compound; symmetry; system; functional; result
orthorhombic lead zinc oxide PbZnO₂; Pbca, #61; temperature: 300; Boltzmann equation in r2SCAN; "mean κ_lat at T = 300 K obtained by solving the phonon Boltzmann equation with r2SCAN force constants 0.92 W/m·K; r2SCAN average phonon linewidth-to-frequency ratio at 300 K 6.1 %; off-diagonal share of κ_lat at 300 K with the r2SCAN meta-GGA 49 %"
orthorhombic BeAl₂GeN₄; Pmn2₁, #31; temperature: 300; Boltzmann equation in r2SCAN; "mean κ_lat at T = 300 K obtained by solving the phonon Boltzmann equation with r2SCAN force constants 77.61 W/m·K; smallest principal value of the lattice thermal conductivity tensor at 300 K calculated with the r²SCAN functional 75.6 W/m·K; lattice thermal conductivity anisotropy ratio κ_max/κ_min at 300 K (BTE, r2SCAN) 1.05; average relative linewidth ⟨Γ/ω⟩ at 300 K from the r2SCAN phonon Boltzmann equation 0.26 %; ratio of coherence conductivity κ_c to total lattice thermal conductivity κ_L at 300 K (BTE with the r2SCAN functional) 0.23 %"
trigonal Se₃S; P3₁21, #152; temperature: 300; Boltzmann equation in r2SCAN+rVV10; "mean κ_lat at T = 300 K obtained by solving the phonon Boltzmann equation with r2SCAN force constants 1.49 W/m·K; 300 K lattice thermal conductivity (LTC) in the lowest-κ direction from r2SCAN Boltzmann transport calculations 0.70 W/m·K; lattice thermal conductivity anisotropy ratio κ_max/κ_min at 300 K (BTE, r2SCAN) 4.38; average relative linewidth ⟨Γ/ω⟩ at 300 K from the r2SCAN phonon Boltzmann equation 3.10 %; ratio of coherence conductivity κ_c to total lattice thermal conductivity κ_L at 300 K (BTE with the r2SCAN functional) 14.00 %"
Na2InGaGe4; Cc; temperature: 300; Boltzmann equation in r2SCAN; "mean κ_lat at T = 300 K obtained by solving the phonon Boltzmann equation with r2SCAN force constants 1.38 W/m·K; 300 K lattice thermal conductivity (LTC) in the lowest-κ direction from r2SCAN Boltzmann transport calculations 1.28 W/m·K; lattice thermal conductivity anisotropy ratio κ_max/κ_min at 300 K (BTE, r2SCAN) 1.21; average relative linewidth ⟨Γ/ω⟩ at 300 K from the r2SCAN phonon Boltzmann equation 3.48 %; ratio of coherence conductivity κ_c to total lattice thermal conductivity κ_L at 300 K (BTE with the r2SCAN functional) 16.04 %"
Na2In2Bi2Sb5As; P21/m; temperature: 300; Boltzmann equation in r2SCAN; "mean κ_lat at T = 300 K obtained by solving the phonon Boltzmann equation with r2SCAN force constants 0.78 W/m·K; 300 K lattice thermal conductivity (LTC) in the lowest-κ direction from r2SCAN Boltzmann transport calculations 0.35 W/m·K; lattice thermal conductivity anisotropy ratio κ_max/κ_min at 300 K (BTE, r2SCAN) 4.48; average relative linewidth ⟨Γ/ω⟩ at 300 K from the r2SCAN phonon Boltzmann equation 4.77 %; ratio of coherence conductivity κ_c to total lattice thermal conductivity κ_L at 300 K (BTE with the r2SCAN functional) 13.41 %"
monoclinic La₂Si₂As₂P₃H; P2₁, #4; temperature: 300; Boltzmann equation in r2SCAN; "mean κ_lat at T = 300 K obtained by solving the phonon Boltzmann equation with r2SCAN force constants 5.10 W/m·K; 300 K lattice thermal conductivity (LTC) in the lowest-κ direction from r2SCAN Boltzmann transport calculations 2.31 W/m·K; lattice thermal conductivity anisotropy ratio κ_max/κ_min at 300 K (BTE, r2SCAN) 3.33; average relative linewidth ⟨Γ/ω⟩ at 300 K from the r2SCAN phonon Boltzmann equation 0.92 %; ratio of coherence conductivity κ_c to total lattice thermal conductivity κ_L at 300 K (BTE with the r2SCAN functional) 3.70 %"
tetragonal magnesium gallium aluminum oxide MgGaAlO₄; P4₁22, #91; temperature: 300; Boltzmann equation in r2SCAN; "mean κ_lat at T = 300 K obtained by solving the phonon Boltzmann equation with r2SCAN force constants 39.91 W/m·K; smallest principal value of the lattice thermal conductivity tensor at 300 K calculated with the r²SCAN functional 39.3 W/m·K; lattice thermal conductivity anisotropy ratio κ_max/κ_min at 300 K (BTE, r2SCAN) 1.04; average relative linewidth ⟨Γ/ω⟩ at 300 K from the r2SCAN phonon Boltzmann equation 0.64 %; ratio of coherence conductivity κ_c to total lattice thermal conductivity κ_L at 300 K (BTE with the r2SCAN functional) 2.33 %"
monoclinic niobium ruthenium sulfide Nb₂RuS₆; Cm, #8; temperature: 300; Boltzmann equation in r2SCAN+rVV10; "mean κ_lat at T = 300 K obtained by solving the phonon Boltzmann equation with r2SCAN force constants 34.55 W/m·K; 300 K lattice thermal conductivity (LTC) in the lowest-κ direction from r2SCAN Boltzmann transport calculations 2.78 W/m·K; lattice thermal conductivity anisotropy ratio κ_max/κ_min at 300 K (BTE, r2SCAN) 18.76; average relative linewidth ⟨Γ/ω⟩ at 300 K from the r2SCAN phonon Boltzmann equation 0.30 %; ratio of coherence conductivity κ_c to total lattice thermal conductivity κ_L at 300 K (BTE with the r2SCAN functional) 0.21 %"